DFT results

DFT (PBEsol) run on K4IBr3 in Pm-3m finished: conventional cell volume = 299.9 Å³, number of formula units Z = 1, volume per atom = 37.48 Å³
vdW-DF2 run on ordered InP0.25As0.5Sb0.25 in Amm2 finished: cell volume (16 atoms) = 540.8 Å³
vdW-DF-cx run on MgNb2N2 in P-3m1 finished: unit cell volume = 60.40 Å³, number of formula units Z = 1, volume per atom = 12.08 Å³
PET-OMAD-S (machine-learned potential) run on SnSi4C5 in P3m1 finished: volume of the conventional unit cell = 114.0 Å³, number of formula units Z = 1, volume per atom = 11.40 Å³
DFT (r2SCAN) run on NbVFe in Imma finished: unit cell volume = 164.9 Å³, number of formula units Z = 4
DFT (PBEsol) run on Ti12SnPb3 in Imm2 finished: unit cell volume (Z = 2) = 568.6 Å³
DFT (PBEsol) run on B2 PdMn finished: cell volume (Z = 1) = 28.38 Å³
PW91 run on Cd3Y2In3 in P-6m2 finished: unit cell volume (Z = 1) = 219.7 Å³, volume per atom = 27.47 Å³